Within r2SCAN+rVV10, BiIn2S4 [#126] is found to have a density of 4.98 g/cm³, an energy above competing phases of 41 meV/atom and a cohesive energy of 3.50 eV/atom.

Within r2SCAN with HSE06 band edges, c-BN (110) contacted by Ir (remark: this method failed its lab check) is found to have an electron barrier of 3.36 eV and a hole barrier of 2.42 eV.

Within r2SCAN, RbGdW2O8 [#15] (at 300 kelvin) is found to have a cubic forces at classical thermal displacements percent of harmonic of 15, a four phonon percent of heat carrying phonons scattering of 7 and a tunnelling percent of conductivity of 10.

GdYZn2As2O2 [#99] was studied in r2SCAN, where its nearest neighbours (Y–O) equals 2.25 Å, its nearest neighbours (Gd–O) equals 2.28 Å and its nearest neighbours (Zn–As) equals 2.54 Å.

Within r2SCAN with HSE06 band edges, a native lithium interstitial in Li7TaO6 [#146] (defect formation energy minimized over growth conditions) (remark: further charges may be stable) is found to have a formation energy with Fermi level in mid gap of -1.24 eV.

Within r2SCAN, SrAu9Bi2 [#166] is found to have a unscreened plasma energy of free electrons of 3.81 eV, a lowest plasmon of 10.92 eV, a plasmonic quality −ε1/ε2 at 633 nm of 0.04, a sunlight absorbed by an opaque piece of 40 %, a daylight through a 10 nm film of 22 % and a width of hyperbolic range of 0.00 eV.

Within r2SCAN0, Sr3Ga3Ge2NbO14 [P321] is found to have a calculated smallest direct gap of 6.423 eV.

Within HSE06, Ba6RhAs2Br3 [#12] is found to have a calculated least direct gap of 2.01 eV and a calculated band gap with spin-orbit coupling of 1.99 eV.

CuMn7(PO4)12 [#1] was studied in r2SCAN+U, where its states at the Fermi level equals 0.29 per eV per atom.

TlAlS2 [#15] was studied in r2SCAN+rVV10, where its hole mass (at 3° from the normal to the ab plane) equals 0.27 m_e and its hole mass (across that direction) equals 0.97 m_e.

Within r2SCAN, Mg2CuIn [Amm2] is found to have a colour CIELAB (L*) of 89, a colour CIELAB (a*) of 2, a colour CIELAB (b*) of -2 and a colour CIELAB (C*) of 3.

Ra2GdOsO6 [Fm-3m] was studied in r2SCAN, where its distance to the next valence band of its spin equals 0.27 eV.

Sr2BiCmO6 [P21/c] was studied in r2SCAN, where its distance to the next valence band of its spin equals 0.00 eV.

Within r2SCAN with the coupling to phonons, Sc3Ni4Ge4 [#71] is found to have a Sommerfeld coefficient γ in r2SCAN, with any correction for spin-orbit coupling of 14.54 mJ/(mol K²).

Within r2SCAN, largely disordered PbTa on amorphous Al2O3 with 4.5 O/nm² between them (remark: a learned potential made the glass) is found to have a work function of the parted electrode of 4.326 eV.

Within PBE0+SOC, half-Heusler NbIrGe [#216] is found to have a bulk modulus of 215 GPa.

Ag4Cl2IBr [#40] was studied in GFN1-xTB (tight binding), where its volume equals 30.7 Å³/atom.

Zn2GeSiN4 [I-42m] was studied in r2SCAN, where its rms displacement along one axis at 298 K (Zn) equals 0.067 Å, its rms displacement along one axis at 298 K (Ge) equals 0.054 Å, its rms displacement along one axis at 298 K (Si) equals 0.054 Å and its rms displacement along one axis at 298 K (N) equals 0.061 Å.

Within PBEsol+DMFT, a (0001)-oriented surface of MgMn2F6 [#148] (15.2 Å thick) is found to have a largest lasting moment of a d shell in the paramagnet of 4.932 μB and a largest instantaneous moment of a d shell of 4.939 μB.

Within r2SCAN+rVV10, CdSe (0001)A (P63mc)/Mg2Ge (111) (Fm-3m) is found to have a work of separation of 1.10 J/m², a shortest distance across of 2.59 Å and an interface dipole of 1.33 eV.

Cu2CdSiTeSe3 [Cm] was studied in r2SCAN+rVV10, where its lattice thermal conductivity in its best direction at 300 K by the Boltzmann equation in r2SCAN equals 3.49 W/(m K).

NiRhSn4 [#140] was studied in r2SCAN, where its electrons per atom (filled shells, Ni 3d) equals 9.0, its band centre from the Fermi level (filled shells, Ni 3d) equals -1.79 eV, its electrons per atom (filled shells, Rh 4d) equals 8.5, its band centre from the Fermi level (filled shells, Rh 4d) equals -3.09 eV, its electrons per atom (filled shells, Sn 5s) equals 1.4 and its band centre from the Fermi level (filled shells, Sn 5s) equals -7.62 eV.

W6PCl17 [#5] was studied in r2SCAN+U+rVV10 and PBEsol+U (remark: signs depend on the cell's orientation), where its piezoelectric strain coefficient (d14) equals -0.7 pC/N, its piezoelectric strain coefficient (d16) equals 8.7 pC/N, its piezoelectric strain coefficient (d21) equals 1.1 pC/N, its piezoelectric strain coefficient (d22) equals 3.8 pC/N, its piezoelectric strain coefficient (d23) equals 0.5 pC/N and its piezoelectric strain coefficient (d25) equals 0.0 pC/N.

Within PBEsol, InGaAsSb [P4mm] (-0.75% biaxial strain in the (001) plane) is found to have a density of states within about 0.2 eV of the Fermi level of 0.356 states/eV per atom, a mean Fermi velocity of 8.426 10⁵ m/s, a Drude plasma energy (mean over directions) of 5.828 eV, a Drude plasma energy (in the basal plane) of 6.898 eV, a Drude plasma energy (along c) of 2.597 eV and a resistivity times mean free path, ρλ (mean over directions) of 14.03 10⁻¹⁶ Ω m².